First-principles data

At the r²SCAN level, RbGeBr3 in Pna21 shows a volume of the conventional unit cell of 715.4 Å³, a number of formula units Z of 4 and a volume per atom of 35.77 Å³.
According to r²SCAN, Nb2Rh2SnGe in Pm has a volume of the conventional unit cell of 444.2 Å³ and a number of formula units Z of 4.
According to r²SCAN, LiDyO2 in P21/c has a volume of the conventional unit cell (Z = 4) of 206.9 Å³.
At the SCAN level, SrAl2ZrO6 in P4/mmm shows a volume of the conventional unit cell (Z = 1) of 99.66 Å³.
According to HSE06, ordered Ba0.5Ca0.5AgAs in P-3m1 has a volume of the conventional unit cell (6 atoms) of 149.9 Å³.
According to N12, ordered AuGaTe1.5Se0.5 in C2 has a volume of the conventional unit cell (16 atoms) of 455.1 Å³ and a volume per atom of 28.45 Å³.
At the r²SCAN level, BaLaCoO4 in I4mm shows a volume of the conventional unit cell of 199.0 Å³ and a number of formula units Z of 2.
At the PBEsol level, Ag12Sn2BiPb in I4/mmm shows a volume of the conventional unit cell (Z = 2) of 600.6 Å³ and a volume per atom of 18.77 Å³.
At the SevenNet-l3i5 (machine-learned potential) level, Sc2InAlGa2N6 in Pm shows a volume of the conventional unit cell (Z = 1) of 129.8 Å³.
At the MS-PBEl level, BaHfAs2 in P63/mmc shows a volume of the conventional unit cell (Z = 2) of 211.0 Å³ and a volume per atom of 26.37 Å³.
According to r²SCAN, NiAlSi in F-43m has a volume of the conventional unit cell of 164.5 Å³ and a number of atoms in the cell of 12.
At the PBEsol level, ordered LiTa0.5Nb0.5PF in P-6m2 shows a volume of the conventional unit cell (24 atoms) of 318.3 Å³.